DFT results

| Formula | Symmetry | Theory | Result |
|---|---|---|---|
| VFe2Pd6 | Fmmm | PET-OMat-S (machine-learned potential) | lowest q = 0 optical phonon frequency ν_opt (minus sign if imaginary) 103.9 1/cm |
| Rb2TcI2Cl4 | I4/mmm, #139 | r2SCAN+rVV10 | T_N 41 K; MFA critical temperature T_c 55 K; paramagnetic Curie–Weiss temperature -69 K; bandwidth of spin-wave excitations 11 meV; spin-wave velocity v_sw (maximum) 8.2 km/s; slowest spin-wave velocity v_sw 5.4 km/s |